Sr6Co3ScO12 (P1) | r²SCAN+U | elastic constant (C24): 2.2 GPa | elastic constant (C25): 12.1 GPa | elastic constant (C26): 1.5 GPa | elastic constant (C34): 2.4 GPa | elastic constant (C35): 6.3 GPa | elastic constant (C36): 16.2 GPa
Mn3Ru3ZnP4 (P-6m2) | r2SCAN meta-GGA | elastic constant (C11): 290 GPa | elastic constant (C12): 131 GPa | elastic constant (C13): 128 GPa | elastic constant (C33): 196 GPa | elastic constant (C44): 61.6 GPa
monazite-type neodymium arsenate | r2SCAN meta-GGA | elastic constant (C44): 50.3 GPa | elastic constant (C55): 44.0 GPa | elastic constant (C66): 43.1 GPa | elastic constant (C15): 6.3 GPa | elastic constant (C25): -10.9 GPa | elastic constant (C35): -9.1 GPa
ordered BeSn0.5Si0.5As2 (I-4) | r2SCAN meta-GGA | elastic constant (C11): 128 GPa | elastic constant (C12): 49.4 GPa | elastic constant (C13): 48.1 GPa | elastic constant (C33): 127 GPa | elastic constant (C44): 64.7 GPa | elastic constant (C66): 66.3 GPa
Sr2SnO4 (P42/ncm) | r2SCAN meta-GGA | elastic constant (C11): 169 GPa | elastic constant (C12): 95.0 GPa | elastic constant (C13): 90.9 GPa | elastic constant (C33): 221 GPa | elastic constant (C44): 59.6 GPa | elastic constant (C66): 80.3 GPa
P4ON6 (Pnnm) | r2SCAN meta-GGA | elastic constant (C44): 68.2 GPa | elastic constant (C55): 68.8 GPa | elastic constant (C66): 100 GPa
SrSi(BO3)2 (R-3) | r2SCAN meta-GGA | elastic constant (C11): 365 GPa | elastic constant (C12): 86.6 GPa | elastic constant (C13): 88.5 GPa | elastic constant (C33): 146 GPa | elastic constant (C44): 44.9 GPa | elastic constant (C14): 17.4 GPa
BaF (R-3m) | r2SCAN meta-GGA | elastic constant (C11): 47.6 GPa | elastic constant (C12): 24.6 GPa | elastic constant (C13): 20.8 GPa | elastic constant (C33): 56.1 GPa | elastic constant (C44): 12.6 GPa | elastic constant (C14): -5.4 GPa
HfTi2Mn (Immm) | r2SCAN meta-GGA | elastic constant (C11): 277 GPa | elastic constant (C12): 85.8 GPa | elastic constant (C13): 73.0 GPa | elastic constant (C22): 238 GPa | elastic constant (C23): 87.7 GPa | elastic constant (C33): 256 GPa
LaCF (C2/m) | r2SCAN meta-GGA | elastic constant (C44): 49.3 GPa | elastic constant (C55): 44.8 GPa | elastic constant (C66): 36.7 GPa | elastic constant (C15): -6.8 GPa | elastic constant (C25): 7.8 GPa | elastic constant (C35): 3.6 GPa
ScFe2Pd9 (P4/mmm) | r2SCAN meta-GGA | elastic constant (C11): 232 GPa | elastic constant (C12): 148 GPa | elastic constant (C13): 149 GPa | elastic constant (C33): 233 GPa | elastic constant (C44): 93.4 GPa | elastic constant (C66): 93.2 GPa
MgAg6Ga2 (C2/m) | r2SCAN meta-GGA | elastic constant (C11): 121 GPa | elastic constant (C12): 86.6 GPa | elastic constant (C13): 61.4 GPa | elastic constant (C22): 107 GPa | elastic constant (C23): 83.4 GPa | elastic constant (C33): 122 GPa
Nb4AuAlC2 (P-6m2) | r2SCAN meta-GGA | elastic constant (C11): 330 GPa | elastic constant (C12): 116 GPa | elastic constant (C13): 140 GPa | elastic constant (C33): 312 GPa | elastic constant (C44): 108 GPa
Zr6InBi (Amm2) | r2SCAN meta-GGA | elastic constant (C11): 187 GPa | elastic constant (C12): 73.0 GPa | elastic constant (C13): 55.8 GPa | elastic constant (C22): 130 GPa | elastic constant (C23): 73.8 GPa | elastic constant (C33): 172 GPa
Ti3GaAl2 (Cmmm) | r2SCAN meta-GGA | elastic constant (C11): 194 GPa | elastic constant (C12): 88.3 GPa | elastic constant (C13): 88.2 GPa | elastic constant (C22): 193 GPa | elastic constant (C23): 88.7 GPa | elastic constant (C33): 193 GPa
BaMoCoP2 (I-4m2) | r2SCAN meta-GGA | elastic constant (C11): 156 GPa | elastic constant (C12): 63.6 GPa | elastic constant (C13): 60.8 GPa | elastic constant (C33): 107 GPa | elastic constant (C44): 37.2 GPa | elastic constant (C66): 53.3 GPa